Computed values

crystal, space group, functional, remark, total magnetic moment per formula unit [μB]
triclinic LiCr4Rh(CO)20(C2HNF2)3(CN)F2, "P1, triclinic", r2SCAN+rVV10, the magnetic order is undecided, 3.00
orthorhombic Fe2PtNi, "Pmmm, orthorhombic", DFT-LDA, -, 6.38
hexagonal Y3NiAlO7, "P6_3, hexagonal", r2SCAN+U, the magnetic order is undecided, 2.00
spessartine garnet Mn3Al2Si3O12, -, HSE06 hybrid DFT, -, 0.00